Compound & System & Method & Result \\
\hline
aluminum nitride AlN & aluminum-site beryllium next to aluminum-site zirconium (Be$_\text{Al}$–Zr$_\text{Al}$) & DFT-r2SCAN & lowest energy found relative to the nearest pair (charge 0, 4.37 Å apart) 0.31 eV \\
A-La$_2$O$_3$ & lanthanum-site yttrium next to an oxygen vacancy defect (Y$_\text{La}$–v$_\text{O}$) & DFT-r2SCAN & lowest energy found relative to the nearest pair (charge +2, 3.68 Å apart) 0.27 eV; lowest energy found relative to the nearest pair (charge +2, 4.59 Å apart) 0.42 eV; lowest energy found relative to the nearest pair (charge +2, 4.64 Å apart) 0.39 eV; lowest energy found relative to the nearest pair (charge +2, 5.39 Å apart) 0.30 eV \\
gallium nitride GaN & gallium-site indium next to nitrogen-site phosphorus (In$_\text{Ga}$–P$_\text{N}$) & DFT-r2SCAN & lowest energy found relative to the nearest pair (charge 0, 3.23 Å apart) -0.55 eV; lowest energy found relative to the nearest pair (charge 0, 3.73 Å apart) -0.36 eV; lowest energy found relative to the nearest pair (charge 0, 3.74 Å apart) -0.31 eV; lowest energy found relative to the nearest pair (charge 0, 4.54 Å apart) -0.19 eV \\
hafnon (HfSiO$_4$) & silicon-site phosphorus next to hafnium-site titanium (P$_\text{Si}$–Ti$_\text{Hf}$) & DFT-r2SCAN & lowest energy found relative to the nearest pair (charge +1, 4.65 Å apart) 0.07 eV \\